DFT results

| Compound | Space group | Functional | Remark | Result |
|---|---|---|---|---|
| L12 Ir3Ti | Pm-3m, No. 221 | r²SCAN | - | magnetic moment 0.00 μB/formula unit |
| La4Ge5Si2 | P2/m, No. 10 | r²SCAN | - | net magnetisation 0.00 μB per formula unit |
| GeSi8 | P21, No. 4 | r²SCAN+rVV10 | - | net magnetisation 0.00 μB per formula unit |
| AlCd2AgO4 | Pmn21, No. 31 | r²SCAN | - | total spin moment 0.00 μB/formula unit |
| Sn3Tl4Se5 | P-3m1, No. 164 | r²SCAN+rVV10 | - | magnetic moment per formula unit 0.00 μB |
| Ir6Zr2B | Fm-3m, No. 225 | GGA-PBEsol | - | magnetic moment 0.00 μB per formula unit |
| HgCd3Zn8Te12 | P1 | HSEsol | - | total magnetic moment 0.00 μB/formula unit |
| HgC4F6 | P-1, No. 2 | optB86b-vdW | - | magnetic moment per formula unit 0.00 μB |
| PdNiFe6 | R-3m, No. 166 | r²SCAN | - | magnetic moment per formula unit 18.6 μB |
| AgBaTeCl | P4/nmm, No. 129 | r²SCAN+rVV10 | - | total magnetic moment per formula unit 0.00 μB |
| Ag3Ca5 | I4/mcm, No. 140 | GGA-PBE | - | net moment 0.00 μB/formula unit |
| TbH2Br | R-3m, No. 166 | r²SCAN+rVV10 | 4f moments left out | total magnetic moment 0.00 μB per formula unit |
| W8ZnMg15O40 | Cm, No. 8 | r²SCANh | - | magnetic moment 0.00 μB per formula unit |
| 3R-tantalum disulphide | - | rev-vdW-DF2 | - | total magnetic moment 0.00 μB per formula unit |
| HgNa2O2 | I4/mmm, No. 139 | r²SCAN | - | net magnetisation 0.00 μB per formula unit |
| AlYCa2O5 | Ima2, No. 46 | r²SCAN | - | net magnetic moment 0.00 μB per formula unit |